BaZnO in I4/mmm by r2SCAN meta-GGA => magnetic moment 0.00 μB per formula unit
Sr11PdTa8O32 (strontium palladium tantalum oxide) in P2, no. 3 by HSE06 hybrid DFT => magnetic moment 0.00 μB per formula unit
Sr2CuTaO6 (strontium copper tantalum oxide) in C2/m, no. 12 by r2SCAN meta-GGA => net moment 0.00 μB/formula unit
AlB2-type PuB2 by PBEsol+SOC (remark: not the ground state) => net magnetisation per formula unit 3.10 Bohr magnetons
HfZr2CrN4 (hafnium zirconium chromium nitride) in C2, no. 5 by GGA-PBEsol (remark: another spin order may be lower) => net moment per formula unit 2.34 μB
VNbO4 (vanadium niobium oxide) in Cmmm, no. 65 by DFT-LDA (remark: other calculations of this phase find no net moment) => magnetic moment per formula unit 1.77 μB
Mn-Fe-Al compound MnFe6Al5 in Cmmm, no. 65 by r2SCAN meta-GGA (remark: other calculations of this phase find no net moment) => total spin moment 11.88 μB per formula unit
Sr3Al2O6 (strontium aluminum oxide) in I4/mmm, no. 139 by r2SCAN meta-GGA => net magnetisation per formula unit 0.00 Bohr magnetons
Sr2NiNbO6 (strontium nickel niobium oxide) in I4/m, no. 87 by r²SCAN+U (remark: the magnetic order is undecided) => total magnetic moment per formula unit 1.0 μB
ScAl7O12 (scandium aluminum oxide) in R-3, no. 148 by r2SCAN meta-GGA => magnetic moment per formula unit 0.00 μB
CoIr2Pd2 in I4/mmm by GGA-PBEsol (remark: doubtful: two programs disagree under PBEsol; another spin order may be lower) => total spin moment per formula unit 0.90 μB
BaLaFeO4 (barium lanthanum iron oxide) in I4mm, no. 107 by r2SCAN meta-GGA => total magnetic moment 0.00 μB per formula unit